{"formula": "monoclinic BaZnTiO₄", "sg": "No. 9", "xc": "r2SCAN", "conventional cell volume [Å³]": 456.7, "number of atoms in the cell": 28}
{"formula": "cubic double perovskite Sr₂AlTaO₆", "xc": "PBEsol", "conventional cell volume [Å³]": 469.0, "number of atoms in the cell": 40}
{"formula": "K3Ba(CN2)(OCN)3", "sg": "P1", "xc": "r2SCAN", "unit cell volume [Å³]": 261.6, "number of formula units Z": 1, "volume per atom [Å³]": 16.35}
{"formula": "orthorhombic YOsB₂", "sg": "No. 62", "xc": "r2SCAN", "cell volume V [Å³]": 199.0, "number of atoms in the cell": 16}
{"formula": "tetragonal NiPd₃", "sg": "No. 139", "xc": "r2SCAN", "unit cell volume [Å³]": 112.1, "number of formula units Z": 2}
{"formula": "orthorhombic Zn₆In₂AlAs₃Se₆", "sg": "No. 44", "xc": "r2SCAN", "volume of the conventional unit cell [Å³]": 866.9, "number of formula units Z": 2}
{"formula": "orthorhombic Ni₄AlSi", "sg": "No. 26", "xc": "r2SCAN", "unit cell volume (12 atoms) [Å³]": 130.7}
{"formula": "cubic ZrZn₂Ga", "sg": "No. 225", "xc": "PET-OMat-S (machine-learned potential)", "cell volume [Å³]": 275.2, "number of formula units Z": 4, "volume per atom [Å³]": 17.20}
{"formula": "TiNbCo4", "sg": "F-43m", "xc": "PET-MAD-S 1.6 (machine-learned potential)", "unit cell volume [Å³]": 290.1, "number of formula units Z": 4}
{"formula": "tetragonal ScMnC₂", "sg": "No. 129", "xc": "WC", "unit-cell volume (8 atoms) [Å³]": 80.87}
{"formula": "rhombohedral CuSn₂Sb", "sg": "No. 160", "xc": "r2SCAN", "cell volume V (hexagonal axes) [Å³]": 292.0, "number of atoms in the cell": 12, "volume per atom [Å³]": 24.34}
{"formula": "rhombohedral AgBiSe₂", "sg": "No. 160", "xc": "WC", "unit cell volume (hexagonal axes) [Å³]": 356.1, "number of formula units Z": 3}
{"formula": "tetragonal In₄SbPBi₂", "sg": "No. 82", "xc": "PET-MAD-S 1.6+D3(BJ) (machine-learned potential)", "unit cell volume [Å³]": 532.7, "number of formula units Z": 2, "volume per atom [Å³]": 33.29}
{"formula": "tetragonal ScPTe", "sg": "No. 129", "xc": "HSE06", "unit cell volume (6 atoms) [Å³]": 138.2}
{"formula": "orthorhombic Al₂In₂NPAs₂", "sg": "No. 38", "xc": "PBEsol", "cell volume [Å³]": 335.5, "number of atoms in the cell": 16}
{"formula": "tetragonal HfNb₂N₃", "sg": "No. 139", "xc": "PBEsol", "unit cell volume (Z = 2) [Å³]": 130.0}
{"formula": "tetragonal Ag₂CdZrS₄", "sg": "No. 121", "xc": "mBEEF", "volume of the unit cell [Å³]": 401.9, "number of formula units Z": 2}
{"formula": "triclinic Sc₄La₃GaO₁₂", "sg": "No. 2", "xc": "PBEsol", "volume of the conventional unit cell [Å³]": 270.2, "number of formula units Z": 1}
{"formula": "tetragonal Zn₃MnFe₈O₁₆", "sg": "No. 115", "xc": "r2SCAN+U", "cell volume (Z = 1) [Å³]": 303.8, "volume per atom [Å³]": 10.85}
{"formula": "monoclinic BaLaYMnO₆", "sg": "No. 4", "xc": "r2SCAN+U", "cell volume [Å³]": 270.0, "number of formula units Z": 2}
{"formula": "orthorhombic KNa₂AuO₂", "sg": "No. 58", "xc": "r2SCAN", "unit cell volume (Z = 2) [Å³]": 214.4}
{"formula": "K2UOS3", "sg": "Pnma", "xc": "r2SCAN", "unit cell volume (Z = 4) [Å³]": 730.5, "volume per atom [Å³]": 26.09}
{"formula": "TaNbMo2S8", "sg": "Pm", "xc": "rVV10", "unit cell volume [Å³]": 229.7, "number of formula units Z": 1}
{"formula": "tetragonal GaNbTe", "sg": "No. 129", "xc": "r2SCAN", "unit cell volume (6 atoms) [Å³]": 129.5}
{"formula": "trigonal SrCa₃Cu₄", "sg": "No. 156", "xc": "PET-OMAD-S (machine-learned potential)", "unit cell volume [Å³]": 214.0, "number of formula units Z": 1}
{"formula": "trigonal NaRhSe₂", "sg": "No. 164", "xc": "r2SCAN", "unit cell volume [Å³]": 81.60, "number of formula units Z": 1}
{"formula": "rhombohedral BiInF₆", "sg": "No. 148", "xc": "sX-LDA", "remark": "doubtful: it relaxed to a cell whose proportions differ from the given one's by over 8%", "volume of the conventional unit cell (hexagonal axes) [Å³]": 440.1, "number of atoms in the cell": 24, "volume per atom [Å³]": 18.34}
{"formula": "rhombohedral LaYB₂N₄", "sg": "No. 155", "xc": "r2SCAN+rVV10", "cell volume V (hexagonal axes) [Å³]": 864.0, "number of atoms in the cell": 72, "volume per atom [Å³]": 12.00}
{"formula": "monoclinic PdTiO₂", "sg": "No. 11", "xc": "r2SCAN+U", "cell volume V [Å³]": 597.6, "number of atoms in the cell": 48, "volume per atom [Å³]": 12.45}
{"formula": "hexagonal La₂PtP₂", "sg": "No. 194", "xc": "r2SCAN", "cell volume V [Å³]": 238.3, "number of atoms in the cell": 10, "volume per atom [Å³]": 23.83}
{"formula": "hexagonal Zr₂AuC", "sg": "No. 194", "xc": "PET-OMAD-S (machine-learned potential)", "unit cell volume (Z = 2) [Å³]": 132.4}
{"formula": "Si-II", "xc": "PBE", "cell volume V [Å³]": 61.69, "number of atoms in the cell": 4, "volume per atom [Å³]": 15.42}